Simulation summary

Formula  Symmetry  Theory  Result
C16H12N8Zn  C2/c  r²SCAN+rVV10  volume of the unit cell (148 atoms) 1637 Å³
Pt3Mg  No. 65  PET-OMat-S (machine-learned potential)  volume of the unit cell 124.9 Å³; number of atoms in the cell 8
zinc-blende boron arsenide  -  GFN1-xTB (tight binding)  volume of the unit cell 104.5 Å³; number of atoms in the cell 8
K2MnP  No. 129  DFT-PBE  volume of the unit cell 293.2 Å³; number of atoms in the cell 8